Calculated properties

* SnZrRb₂Te₄ (C2/c): r²SCAN+rVV10 conventional cell volume 1284 Å³, number of atoms in the cell 32, volume per atom 40.12 Å³
* Au₂Ba₂CS (P6̄m2): PET-MAD-S 1.6 (machine-learned potential) conventional cell volume (6 atoms) 142.8 Å³, volume per atom 23.81 Å³
* MgYAg (P-62m): DFT (PBEsol) conventional cell volume 204.5 Å³, number of atoms in the cell 9, volume per atom 22.72 Å³
* Pt3S2Se2Te2 (C2/m): DFT (PBEsol) conventional cell volume 395.8 Å³, number of atoms in the cell 18, volume per atom 21.99 Å³
* Ti₂ZrHfN₂ (Amm2): PET-OMAD-S (machine-learned potential) conventional cell volume (12 atoms) 164.2 Å³
* Rb2HfCl4Br2 (C2/m): hybrid DFT (HSE06) conventional cell volume (18 atoms) 586.2 Å³
* Ta₂VSiC₄ (R3m): DFT (r2SCAN) conventional cell volume (hexagonal axes, Z = 3) 240.7 Å³, volume per atom 10.03 Å³
* Li2Sr4Mn3P6 (Cmcm): DFT (PBE) conventional cell volume 1273 Å³, number of atoms in the cell 60
* CuH (P6₃mc): revPBE conventional cell volume 33.24 Å³, number of atoms in the cell 4
* TlCa₃N (Pm3̄m): r²SCANh conventional cell volume (Z = 1) 118.8 Å³
* LiYSe2 (Cm): r²SCAN+rVV10 conventional cell volume (Z = 14) 1285 Å³
* Pd₄Ca₃SrP₄ (Pmm2): HISS conventional cell volume (12 atoms) 245.0 Å³
* Sr3B2N4 (Fd-3m): DFT (r2SCAN) conventional cell volume 3577 Å³, number of formula units Z 24, volume per atom 16.56 Å³
* Sr2NaO2Br (R-3m): SevenNet-l3i5 (machine-learned potential) conventional cell volume (hexagonal axes, 18 atoms) 439.5 Å³
* Tl₂Cd₃Sb₃ (C2/m): r²SCAN+rVV10 conventional cell volume 933.4 Å³, number of atoms in the cell 32, volume per atom 29.17 Å³
* BiSb₄S₈ (F4̄3m): r²SCAN+rVV10 conventional cell volume (52 atoms) 1456 Å³